GaAlS3 (Cmc2_1, no. 36) (for T = 600 K) was studied in r2SCAN+rVV10, where its median group velocity vg of the heat carriers in the most thermally resistive direction equals 1.9 km s⁻¹ and its median relaxation time τ of the heat carriers in the most thermally resistive direction equals 33 ps.

F on the O site (F_O) in YMo2SbO9 (C2/c, no. 15) (8f site at (0.08, 0.01, 0.9)) was studied in r2SCAN with HSE06 band edges, where its 300 K emission peak width (FWHM) for capture of a VBM hole by the 0 charge state equals 0.65 eV.

Within r2SCAN+rVV10 with HSE06 band edges, Al on the Sn site (Al_Sn) in ordered MgSnAs1.5P0.5 (C2, no. 5) (under the most favorable growth conditions for the defect) is found to have a defect formation energy E^f for a mid-gap Fermi level of 0.73 eV.

Sr6Al7O16F (I-42d, no. 122) was studied in r2SCAN, where its EFG tensor eigenvalue Vzz for F equals 1.46 ×10²¹ V/m² and its quadrupole asymmetry parameter for fluorine equals 0.00.

Within HSE06 + spin-orbit coupling, Hg0.375Cd0.125Mg0.5Te/Cd0.3125Mg0.6875Te on CdTe(110) is found to have a conduction band offset of Cd0.3125Mg0.6875Te with respect to Hg0.375Cd0.125Mg0.5Te of 0.669 eV, a valence band offset of Hg0.375Cd0.125Mg0.5Te with respect to Cd0.3125Mg0.6875Te of 0.317 eV, a calculated band gap Eg of Hg0.375Cd0.125Mg0.5Te of 1.31 eV and a calculated band gap Eg of Cd0.3125Mg0.6875Te of 2.29 eV.

Within r2SCAN+rVV10, Ti4CO2 (C2/c) is found to have an atomic volume of 10.9 Å³/atom.

Within r2SCAN, the 119Sn Mössbauer spectrum of Y3Ir9Sn3Si2 (P-62m) is found to have an isomer shift at Sn nuclei (CaSnO3 or SnO2 standard) of 1.25 mm/s, a quadrupole splitting ΔEQ of Sn of 0.26 mm/s, an EFG tensor eigenvalue Vzz for Sn of -2.80 ×10²¹ V/m² and a quadrupole asymmetry parameter for tin of 0.80.

Ni3V2O8 (Cmce) was studied in r2SCAN, where its elongation of the equilibrium crystal habit equals 1.07, its particle flatness (Wulff model) equals 1.029, its surface area fraction of the dominant form on the equilibrium crystal shape equals 35 %, its weighted surface energy of the Wulff shape equals 1.09 J m-2, its energy of formation for a particle 5 nanometres in size equals -1.880 eV/atom and its Wadell sphericity of the Wulff polyhedron equals 0.95.

Within DD-RSH-CAM, Cs2BaCd2Se4 (C2/m, no. 12) is found to have a calculated E_gap of 3.10 eV.

Within r2SCAN+rVV10, Na2SbAsTe4 (P2/m, no. 10) is found to have a density of states effective mass for electrons of 0.20 m_0, an effective density of states at the conduction band edge at 300 K of 2.2e+18 cm⁻³, an energy difference between the first and second conduction bands of 0.60 eV, a hole mass of 0.63 m_0, a hole density-of-states effective mass of 1.6 m_0 and an effective valence band density of states (300 K) of 5.1e+19 cm⁻³.

Dy5S7(010) surface (C2/m, no. 12) (outermost layer Dy5S7, subsurface Dy5S7) was studied in r2SCAN, where its scalar surface stress ½ Tr f (positive if tensile) equals 0.7 N/m.

Within r2SCAN, NdRh4B4 (P4_2/nmc, no. 137) is found to have a first moment of the normalized neodymium partial phonon density of states of 124 cm-1, a first moment of the normalized rhodium partial phonon density of states of 164 cm-1 and a first moment of the normalized boron partial phonon density of states of 443 cm-1.

langasite-type Sr3Ga3TaSi2O14 (for T = 600 K) was studied in r2SCAN, where its phonon frequency below which 50% of the heat is carried for a grain size of 100 nm equals 55 cm-1 and its phonon frequency below which 90% of the heat is carried for a grain size of 100 nm equals 315 cm-1.

Within r2SCAN, Ti3Pt (Pm-3n) (+3% shear strain between [001] and [110]) is found to have an average DOS within approximately ±0.2 eV of the Fermi level of 1.164 states/eV per atom, an E_strained − E_unstrained of 2.044 meV per atom and a σ_shear of 1.530 GPa.

Heusler ScAu2In was studied in r2SCAN, where its electronic density of states N(EF) with SO coupling equals 0.44 per eV per atom.

Hg(PF6)I (P1) was studied in r2SCAN+rVV10, where its mean net atomic charge of Hg from Bader analysis equals 0.81 e, its mean net atomic charge of P from Bader analysis equals 3.99 e, its mean net atomic charge of I from Bader analysis equals 0.10 e and its mean net atomic charge of F from Bader analysis equals -0.82 e.